Calculated properties

- suredaite (PbSnS3): r2SCAN + spin-orbit coupling (remark: The undoped crystal's own electrons and holes change the coefficient by 10 μV/K or more up to 10¹⁸ per cm³ at 900 K, and the second set's often at heavier doping and lower temperature too. Those values hang on the gap, and on giving electrons and holes the same relaxation time. r2SCAN usually makes a gap too narrow. HSE06 gives these bands a gap of 1.56 eV) intrinsic conductivity per unit relaxation time (σ/τ) at T = 600 K 0.00012 ×10¹⁸ per Ω m s, intrinsic conductivity per unit relaxation time (σ/τ) at T = 900 K 0.0091 ×10¹⁸ per Ω m s
- monoclinic Ag2 Ba1 S2 Se2 Sn1 in C2: r2SCAN+rVV10 electron DOS mass m_de 0.30 m_0, effective density of states in the conduction band at 300 K 4e+18 cm⁻³, energy separation to the next conduction band 1.48 eV, effective mass of holes 0.44 m_0, valence-band density-of-states effective mass 0.45 m_0, effective valence band density of states (300 K) 7.7e+18 cm⁻³
- orthorhombic As4 Ga4 S1 Zn1 in Imm2: r2SCAN density 5.07 g/cc, ΔE vs. competing phases 33 meV/atom, cohesive energy (E_coh) 3.25 eV atom⁻¹
- monoclinic P1 Sb3 Sn2 Zn2 in C2: r2SCAN + spin-orbit coupling (remark: The undoped crystal's own electrons and holes change the coefficient by 10 μV/K or more up to 10¹⁹ per cm³ at 600 K and up to 10¹⁹ at 900 K, and the second set's often at heavier doping and lower temperature too. Those values, of which some even have their sign reversed, hang on the gap, and on giving electrons and holes the same relaxation time. r2SCAN usually makes a gap too narrow. HSE06 gives these bands a gap of 0.55 eV) undoped electrical conductivity over relaxation time along the best-conducting direction at 300 K 0.022 ×10¹⁸ per Ω m s, undoped electrical conductivity over relaxation time along the best-conducting direction at 600 K 0.53 ×10¹⁸ per Ω m s, undoped electrical conductivity over relaxation time along the best-conducting direction at 900 K 2.0 ×10¹⁸ per Ω m s, undoped electrical conductivity over relaxation time along the second principal axis at 300 K 0.014 ×10¹⁸ per Ω m s, undoped electrical conductivity over relaxation time along the second principal axis at 600 K 0.35 ×10¹⁸ per Ω m s, undoped electrical conductivity over relaxation time along the second principal axis at 900 K 1.5 ×10¹⁸ per Ω m s
- orthorhombic Co1 Cu1 F5 in Immm: r2SCAN+U volume per atom 13.0 Å3/atom
- trigonal Mn2 O9 Sr3 Ti1 in P-3m1: HSE06 maximum magnitude of the atomic-sphere moment μ(Mn) 2.55 μ_B
- orthorhombic H4 N12 P6 Pb1 in Fmm2: r2SCAN VB1–VB2 splitting 0.69 eV
- monoclinic Bi2 In1 P2 Tl3 in C2: PBEsol electronic DOS in a window of about ±0.2 eV centered on the Fermi energy 0.099 states/eV per atom
- PbNi2F6 in P-31m: r2SCAN+U volume per atom 14.2 Å3/atom
- Cu2ZnSiS4 in Pc, Al on Zn's site: DD-RSH-CAM ε(+/−) − E_v 3.04 eV, E_c − ε(+/−) 0.70 eV
- orthorhombic Be2 Cd1 Se3 in Fdd2: AMSET without the carriers' screening of phonons (r2SCAN's bands fitted to HSE06's, with spin-orbit coupling) relative contribution of polar optical phonons to hole scattering in the pure crystal at 600 K 97 %, best-to-worst-axis S²σ ratio at 600 K from AMSET, at the hole concentration that maximises the best-axis S²σ 2.7, p-type PF_max (AMSET, best axis, 600 K) 8.9 μW/(cm K²), AMSET electrical conductivity at 600 K for a hole concentration of 10¹⁹ cm⁻³ 19 S/cm, AMSET-calculated mobility at 600 K for a hole concentration of 10¹⁹ cm⁻³ 12 cm²/Vs
- orthorhombic K1 La2 Mn1 O5 in Immm, parallel magnetic moments: r2SCAN volume per atom 15.3 Å3/atom
- monoclinic Ca2 In1 Nb1 O6 in P21/c: HSE06 E_form -2.70 eV atom⁻¹
- BaSr2O3 in Immm: r2SCAN m_e* 0.53 m_0
- rhombohedral Cr1 P2 Se6 in R3: HSE06 theoretical bandgap E_g for a single spin orientation 2.65 eV
- orthorhombic Al1 In1 S3 in Cmc21, calculated at 300 K: r2SCAN+rVV10 phonon frequency below which 50% of the heat is carried 38 1/cm, phonon frequency below which 90% of the heat is carried 138 1/cm